Simulation summary

Crystal, Space group, System, Functional, Result
AgGa5Al2, #1, -, DFT (r2SCAN), elastic constant (C24) 2.0 GPa; elastic constant (C25) -3.4 GPa; elastic constant (C26) 10.2 GPa; elastic constant (C34) -1.2 GPa; elastic constant (C35) -4.0 GPa; elastic constant (C36) 4.2 GPa
MnAl3, I4/mmm, "gap: HSE06, wavelength: 365, period: 100, width: 30, height: 150", "Meep, on r²SCAN", wire-grid extinction ratio at 365 nm 41.4 dB; wire-grid transmittance at 365 nm 63 %
β-MoGe2, I4/mmm, -, DFT (r2SCAN), reflectance (450 nm) 61 %; reflectance (550 nm) 56 %; reflectance (633 nm) 57 %; reflectance (650 nm) 58 %
Ce2N2H, P-3m1, -, DFT (r2SCAN), mean Bader charge (Ce) 1.92 e; mean Bader charge (N) -1.59 e; mean Bader charge (H) -0.65 e
K2RaMnV2O8, P-3m1, -, r²SCAN+U, magnetisation 0.27 T
CoRhS3, R-3, "(11-23) surface, no spin", DFT (r2SCAN), surface energy 1.01 J/m²
ZrTiAgAu, #99, -, DFT (r2SCAN), states at the Fermi level 0.57 per eV per atom
AlOCl on Mo0.75W0.25Se2, -, -, r²SCAN+rVV10 with HSE06 band edges, electron barrier from the lower sheet into the upper 2.35 eV